Calculated properties

Crystal & Space group & System & Method & Remark & Result \\
\hline
LaMgGa & Pnma & - & DFT-r2SCAN & - & density of states at the Fermi level 0.24 per eV per atom \\
tetragonal NiSi$_3$P$_4$(102) covered by cubic CoSi$_2$(110) & - & - & r²SCAN+rVV10 & - & shortest interatomic distance across the interface 2.20 Å; interface dipole (ID) 0.0762 eV \\
ZrPtIn5 & P4/mmm & - & DFT-r2SCAN & - & σ$_{abs}$/V for a small spherical nanoparticle in water at λ = 400–700 nm 13 μm²/μm³; σ$_{abs}$/V for a small spherical nanoparticle in water at λ = 700–1350 nm 4.9 μm²/μm³ \\
La$_4$Ni$_2$Sn$_5$ & C2/m, no. 12 & - & DFT-r2SCAN & - & bare Drude plasma energy 2.68 eV; lowest unscreened intraband plasma energy over electric-field directions 1.63 eV; lowest plasmon energy ħω_pl 12.92 eV; opaque-surface solar absorptance α$_{sol}$ 49 %; visible light transmittance of a 10 nm film 27 %; width of the photon-energy range with hyperbolic dispersion 0.00 eV \\
SrAu$_2$Sn$_2$(010) & P2$_1$/m, no. 11 & 6.9 Å thin film & r²SCAN+SOC & - & density of electronic states g(E) within roughly 0.2 eV on either side of the Fermi level 0.507 states/eV per atom \\
Al$_2$P$_2$Se$_5$S & Cm, no. 8 & - & HLE16 & doubtful & electron band mass 0.47 m₀ \\
YPtGe$_2$ & Immm, no. 71 & - & DFT-r2SCAN & - & calculated energy band gap 0.00 eV \\
Zr4NiCo & I422 & - & MACE-MPA-0 (machine-learned potential) & without LO-TO splitting & maximum zone-center phonon frequency (no LO-TO splitting) 180 cm-1 \\
Rh2IrSn4 & C2/m & - & DFT-r2SCAN & - & elastic stiffness C44 46.0 GPa; elastic stiffness C55 35.1 GPa; elastic stiffness C66 61.5 GPa; elastic stiffness C15 -2.2 GPa; elastic stiffness C25 -9.3 GPa; elastic stiffness C35 35.5 GPa \\
Ni$_2$HfSi & P6$_3$/mmc, no. 194 & - & DFT-r2SCAN & - & R(450 nm) 41 %; R(550 nm) 42 %; R(633 nm) 40 %; R(650 nm) 42 % \\
MgHgGe2As4 & I-4 & - & r²SCAN+rVV10 & - & net magnetic moment μ 0.00 μB per atom \\
SmRh$_3$ & P6$_3$/mmc, no. 194 & - & DFT-r2SCAN & - & L* value 85; CIELAB red-green coordinate a* 0.00; CIELAB b* (+ yellow, − blue) 6; metric chroma C*$_{ab}$ 6 \\